DFT results

MoxW1−xO3 (x = 0.75) in P2_1/c, random-alloy phase / r2SCAN meta-GGA / heat of mixing: 2.7 meV atom⁻¹ / ΔH_mix/[x(1 − x)]: 0.057 eV per shared site / crystallographic density Dx: 5.15 g/cm³ / excess volume relative to Vegard's law: -0.2 %
Ti3MnRu4 in P4/mmm / r2SCAN meta-GGA / C11: 404 GPa / C12: 129 GPa / C13: 125 GPa / C33: 368 GPa / C44: 93.8 GPa / C66: 99.9 GPa
sodium hexahydroxyplatinate in P-3 / r²SCAN+rVV10 / one-dimensional rms displacement of Na atoms at 0 K: 0.064 Å / one-dimensional rms displacement of Pt atoms at 0 K: 0.031 Å / one-dimensional rms displacement of O atoms at 0 K: 0.061 Å / one-dimensional rms displacement of H atoms at 0 K: 0.131 Å
cubic perovskite RbHgF3 in Pm-3m / r2SCAN meta-GGA / B/G ratio: 3.76 / longitudinal acoustic velocity: 3.67 km/s / transverse elastic wave velocity vt: 1.63 km/s / Debye-averaged speed of sound: 1.84 km/s / T_Debye: 206 K / theoretical minimum κL: 0.55 W/(m K)
MgSc2VO6 in P1 / r²SCAN+U and HSE06 / high-frequency dielectric constant ε∞: 4.30 / ionic part of the relative permittivity: 14.9 / refractive index (RI): 2.07 / optical birefringence: 0.097 / R (below Eg): 0.122 / electronic part of the polarisability (αel): 13.5 Å³ per formula unit
SrScZn2Ga2 in P-3m1 / r2SCAN meta-GGA / Vzz at the Ga nucleus: 6.29 ×10²¹ V/m² / electric field gradient asymmetry η at the gallium nucleus: 0.00 / magnitude of the Ga quadrupole coupling constant: 26.0 MHz / highest NQR transition frequency for Ga: 13.0 MHz
ZnMnF6 in P312 / PBEsol+DMFT / largest long-lived d-shell local moment in the paramagnetic state: 2.986 μB / largest instantaneous d-shell magnetic moment: 3.132 μB
RbGaH2 in Pnma, at 300 K / r2SCAN meta-GGA / lattice component of thermal conductivity (κl): 1.6 W/(m K) / lattice contribution to thermal conductivity in the isotopically pure limit: 1.6 W/(m K) / κL at 100 nm grain size: 1.3 W/(m K) / lattice component of thermal diffusivity: 1.2 mm²/s / volumetric specific heat at constant volume: 1.39 MJ/(m³ K)
EuAcMg2 in P4/mmm / r2SCAN meta-GGA / unsigned on-site spin magnetic moment (Eu, w/ SOC): 7.01 μB
Fr3CmSb2O6 in P-3m1 / r2SCAN meta-GGA / conduction-band effective mass: 1.90 mₑ
Ag2CuAsO4 in P1 / r2SCAN meta-GGA / maximum phonon frequency: 855 cm⁻¹ / ωLO,max at Γ: 855 cm⁻¹ / arithmetic mean of the phonon frequencies: 288 cm⁻¹ / ΘD from the first moment of the phonon DOS: 553 K / maximum phonon gap: 225 cm⁻¹ / zero-point vibrational energy (ZPVE): 53.6 meV atom⁻¹
MgTa2O5 in Pca21 / r2SCAN meta-GGA / magnetic moment: 0.0 μB/atom